We ran HSE06 on orthorhombic Ca₇Sn₃O₂ (Cmmm, no. 65) and found that its conventional cell volume (Z = 2) is 567.8 Å³. When CsPbBi (Cmc21) is calculated with r²SCAN, the unit cell volume is 1071 Å³ and the number of formula units Z is 8. We ran MACE-MPA-0+D3(BJ) (machine-learned potential) on monoclinic HgO (C2, no. 5) and found that its conventional cell volume (Z = 6) is 202.1 Å³. We ran rev-vdW-DF2 on monoclinic As₂SO₂ (C2, no. 5) and found that its cell volume (10 atoms) is 191.4 Å³. When tetragonal BaFe₂As₂ (I4/mmm, no. 139) is calculated with r2SCAN+rVV10, the unit cell volume (10 atoms) is 211.3 Å³. When rhombohedral Ge₂MnTe₄ (R3m, no. 160) is calculated with rev-vdW-DF2, the unit cell volume (hexagonal axes, 21 atoms) is 562.0 Å³ and the volume per atom is 26.76 Å³. When tetragonal Y₂NiZn (P4/mmm, no. 123) is calculated with optB86b-vdW, the unit cell volume (4 atoms) is 81.93 Å³. When triclinic C₂₀H₁₆Cl₆N₄O₄ (P1̄, no. 2) is calculated with r2SCAN+rVV10, the volume of the conventional unit cell is 573.5 Å³ and the number of atoms in the cell is 50. When tetragonal CdF₂ (P4₂/mnm, no. 136) is calculated with PBEsol+D3(BJ), the unit cell volume (6 atoms) is 90.96 Å³ and the volume per atom is 15.16 Å³. We ran rev-vdW-DF2 on Hf2Te3SCl4 (Cm) and found that its volume of the conventional unit cell (Z = 2) is 532.4 Å³ and its volume per atom is 26.62 Å³. When tetragonal ordered AlAs₀.₈P₀.₂ (I4̄, no. 82) is calculated with r²SCAN, the cell volume is 447.1 Å³, the number of atoms in the cell is 20 and the volume per atom is 22.36 Å³. We ran PBE+U on monoclinic Na₄Eu₂SnP₄ (Cc, no. 9) and found that its volume of the unit cell is 1159 Å³, its number of atoms in the cell is 44 and its volume per atom is 26.33 Å³. We ran r²SCAN on orthorhombic TaNbSi (Pnma, no. 62) and found that its cell volume is 196.0 Å³ and its number of atoms in the cell is 12. We ran PBEsol on monoclinic ordered Mg₀.₅Zn₀.₅SnO₃ (Cm, no. 8) and found that its unit cell volume is 242.3 Å³ and its number of atoms in the cell is 20. We ran LDA on cubic Ti₆PdPb (Pm3̄, no. 200) and found that its unit cell volume (8 atoms) is 128.7 Å³ and its volume per atom is 16.09 Å³. When trigonal Ga₉Ge₂SiBiAs₅ (P3m1, no. 156) is calculated with r²SCAN, the unit cell volume is 420.3 Å³ and the number of atoms in the cell is 18.